Computed values

Calculations on Rb3MnH5 in I4/mcm with hybrid DFT (HSE06) yield a high-frequency relative permittivity of 2.85, an optical refractive index of 1.69, a Δn of 0.016, a reflectance in the transparent region below the gap of 0.066 and an electronic polarisability of 17.2 Å³ per formula unit.
With DFT (r2SCAN), we obtain for BeCdSi2As4 in #82 (600 K) a 100 × F_cubic/F_harmonic at classical thermal displacements of 22, a percentage contribution of four-phonon processes to the scattering of heat-carrying phonons of 17 and a 100 × κC/(κP + κC) of 1.
With DFT (PBEsol), we obtain for Ca2Pd2TeSeO12 in C2 a cell volume per atom of 12.5 Å^3/atom.
With DFT (r2SCAN), we obtain for HfTaMn4 in P-3m1 a density of states at the Fermi energy of 0.63 per eV per atom.
Calculations on Y3PdAg2 in #123 with DFT (r2SCAN) yield a resistivity–mean free path product along the worst axis of 14.1 ×10⁻¹⁶ Ω m².
Calculations on Pd2Ag2Zn in #139 with WC yield an average DOS within approximately ±0.2 eV of the Fermi level of 0.247 states/eV per atom.
With DFT (PBEsol), we obtain for Pb4Sb2O in #139 a K0 of 56 GPa.
Calculations on monoclinic TiO(20-1) with a tetragonal PdHg(111) overlayer with r²SCAN+rVV10 yield a separation work of 2.37 J/m², a shortest distance across the interface of 2.28 Å and a work function difference (PdHg minus TiO) of 1.73 eV.
Calculations on RhSbS3 in #11 with hybrid DFT (HSE06) yield a calculated E_gap of 0.64 eV.
With DFT (r2SCAN), we obtain for YCoF6 in #148 (remark: doubtful: the run may have ended in a false, metastable or unconverged electronic or spin state) a lowest optical-branch frequency at the BZ center (negative for an imaginary mode) of -740.3 1/cm.
With r²SCAN+U+rVV10, we obtain for lepidocrocite (FeO(OH)) in #36 (300 K) a phonon thermal conductivity in the a direction inside one 100 nm grain of 14 W/(m·K), a b-axis lattice thermal conductivity of a single 100 nm grain of 3.3 W/(m·K) and an intragrain lattice thermal conductivity along c for a grain size of 100 nm of 14 W/(m·K).
Calculations on Al on Zr's site in NaRhZrO4 in Imma with r²SCAN with HSE06 band edges (remark: further charges may be stable) yield a ZPL energy for electron capture by the 0 charge state of 2.48 eV, a Franck–Condon relaxation energy on electron trapping by the 0 charge state of 0.63 eV, an average phonon energy ⟨ħω⟩ for electron trapping at a defect of charge 0 of 63 meV, a lower bound on the electron–phonon coupling strength (Huang–Rhys S) for electron capture at defect charge 0 of 10.0, a classical nonradiative multiphonon (NMP) barrier for electron capture in charge state 0 of 1.37 eV and a peak emission energy Eem for electron capture at charge 0 (if radiative) of 1.85 eV.
Calculations on Pd3B in #62 with DFT (r2SCAN) yield a density of 10.78 g/cm3, an energy above the convex hull of competing phases of -8 meV/atom, an energy of cohesion of 4.89 eV/atom and a N(EF) of 0.36 per eV per atom. Measurements on Pd3B (Pnma) find a density of 10.925 g/cm³ (X-ray).
With G0W0+BSE, we obtain for delafossite AgAlO2 in #166 a lowest direct exciton binding energy of 0.395 eV and a n(589 nm) with excitonic effects of 2.341.
With DFT (r2SCAN), we obtain for BaCrOsO6 in P312 a magnitude of the Cr spin magnetic moment with spin-orbit coupling of 2.04 Bohr magnetons and a magnitude of the Os spin magnetic moment with spin-orbit coupling of 0.72 Bohr magnetons.
Calculations on TaW2Ge6 in C222 with DFT (PBEsol) yield a K0 of 181 GPa.